First-principles data

amorphous Zr71Ni29 by r2SCAN (remark: a learned potential made the glass) -> mass per unit volume 7.015 g/cm^3, mean coordination number ⟨r⟩ 12.367, mean bond length ⟨d⟩ 3.025 angstrom, formation energy per atom -0.153 eV/atom
CaMgSi<sub>2</sub> (Pnma) by r2SCAN -> average net Bader charge per Ca atom 1.38 e, average net Bader charge per Mg atom 1.52 e, average net Bader charge per Si atom -1.45 e